When Zr₃Pt₃In₂Al [Amm2, No. 38] is calculated with DFT (r2SCAN), the incompressibility is 151 GPa. When Cr₄OF₁₁ [P1, No. 1] is calculated with r²SCAN+U, the incompressibility is 50 GPa. We ran DFT (r2SCAN) on V₄WS₈ [P6₃/mmc, No. 194] and found that its incompressibility is 85 GPa. We ran DFT (r2SCAN) on DyFe₂Si₂ [I4/mmm, No. 139] and found that its incompressibility is 133 GPa. When WMoS4 [P-6m2] is calculated with r²SCAN+rVV10, the incompressibility is 59 GPa. We ran DFT (r2SCAN) on YPd₂Pt [P4/mmm, No. 123] and found that its incompressibility is 152 GPa. When Mg₁₄SnSb [P6̄m2, No. 187] is calculated with DFT (r2SCAN), the incompressibility is 43 GPa. When SrPdCuGa [R3m] is calculated with DFT (r2SCAN), the incompressibility is 62 GPa.